Ga3Al2Bi3Sb2 (space group C2) was studied in BEEF-vdW, where its unit-cell volume equals 655.2 Å³, its number of formula units Z equals 2 and its volume per atom equals 32.76 Å³. Ti2CoAl3 (space group #65) was studied in MACE-MPA-0 (machine-learned potential), where its unit-cell volume (Z = 2) equals 179.6 Å³. LaScGa2 (space group #65) was studied in PET-MAD-S 1.6 (machine-learned potential), where its unit-cell volume equals 179.3 Å³ and its number of formula units Z equals 2. NiAu2Ag (space group #8) was studied in HISS, where its unit-cell volume equals 252.7 Å³ and its number of formula units Z equals 4.